DFT results

Calculations on P-3m1 CaZn2P2(0001) on P2/c ZnWO4(010) with r²SCAN+rVV10 with HSE06 band edges yield a valence offset (film less substrate) of 3.69 eV and a conduction offset (film less substrate) of 0.83 eV.
With r²SCAN, we obtain for a Mn dopant on a vanadium site (Mn_{V}) in NV in I4_1md, no. 109 (site fraction 1/18) a lattice constant a of 2.671 Å, a lattice constant c of 9.511 Å, a mean distance from the doped site to its 6 nearest neighbours of 2.088 Å and a change in volume per atom of 0.047 %.
Calculations on hexagonal Hf3Al3C5(0001) on a tetragonal CsAgO(110) substrate with r²SCAN+rVV10 yield a shortest distance across of 1.73 Å and an interface dipole of 2.36 eV.
Calculations on the (10-11) surface of Fe3Al9Si in P63/mmc (ending in Fe2Si over 2 Al) with r²SCAN yield a work function of 4.32 eV.
Calculations on Mg2Pd8Zn in P4/mmm, no. 123 with r²SCAN yield a resistivity times mean free path along worst axis of 14.3 ×10⁻¹⁶ Ω m².
With r²SCAN, we obtain for the (01-1) surface of PtSi3P2 in P1 (remark: may be polar) a surface energy of 1.41 J/m2.
With r²SCAN+rVV10, we obtain for orthorhombic Co2Si(101) on a cubic BAs(110) substrate a shortest distance across of 1.82 Å and an interface dipole of 0.03 eV.
Calculations on monoclinic Ni3Sn4(001) on a cubic GaSb(100) substrate with r²SCAN+rVV10 (remark: this method failed a lab check: work of separation) yield a work of separation of 1.32 J/m².
With GGA-PBEsol, we obtain for As2IrMnSr in F222, no. 22 (uniaxially strained by -1.6% along [001]) a longest distance from Ir to its first shell of neighbours of 2.434 Å and a mean transverse strain of 0.530 %.
Calculations on In4N2PAs in P3m1 with HSE yield a density of states within about 0.4 eV of the Fermi level of 0.068 states/eV per atom.
With r²SCAN+D3(BJ)-ATM, we obtain for γ-CuTi in P4/nmm, no. 129 (biaxially strained by -2.4% in the (100) plane) a density of states within about 0.2 eV of the Fermi level of 0.559 states/eV per atom, a mean Fermi velocity of 3.978 10⁵ m/s, an energy relative to the unstrained cell of 10.21 meV/atom and a mean in-plane stress, positive in tension of -4.920 GPa.
Calculations on BrClO4Pb2Sb2 in Amm2, no. 38 with GGA-PBEsol yield a shear modulus (Hill average) of 26.17 GPa, a Young's modulus (Hill average) of 67.65 GPa, a highest zone-centre vibration of the computed cell of 548.9 cm⁻¹, an energy of mixing from PbSbO2Br and PbSbO2Cl in the Cmcm structure of 2.480 meV/atom, a Poisson's ratio (Hill average) of 0.292 and a longitudinal speed of sound in a polycrystal of 3.487 km/s.
With r²SCAN, we obtain for Bi2NiTi8 in C2/m, no. 12 a largest spin moment within a sphere of 0.80 μB.
With r²SCAN, we obtain for Hf3MgNi8 in R3m, no. 160 a states at the Fermi level per eV per atom of its element (Hf 5d) of 0.42 and a states at the Fermi level per eV per atom of its element (Ni 3d) of 0.47.
Calculations on Au12Cu2Zn5 in C2/m, no. 12 with r²SCAN yield a states at the Fermi level of 0.29 per eV per atom.
Calculations on GeLa2Si3 in Fmmm, no. 69 with r²SCAN yield an electrons per atom (filled shells, Ge 4p) of 2.7, a band centre from the Fermi level (filled shells, Ge 4p) of -3.58 eV, an electrons per atom (filled shells, Si 3p) of 2.7 and a band centre from the Fermi level (filled shells, Si 3p) of -3.75 eV.